First-principles data

intermetallic GdMgCu₂ in #225
functional: r2SCAN meta-GGA
modulus of rigidity (G): 22 GPa
elastic modulus: 60 GPa